Within DFT (r2SCAN), monoclinic Zr2Rh2Ga3 (space group C2/m) is found to have a plasma frequency of 4.14 eV, a rms Fermi velocity of 4.74 ×10⁵ m/s, a resistivity times mean free path of 15.3 ×10⁻¹⁶ Ω m², a lowest plasma frequency of 2.67 eV, a highest plasma frequency of 4.74 eV and a resistivity times mean free path along best axis of 11.2 ×10⁻¹⁶ Ω m².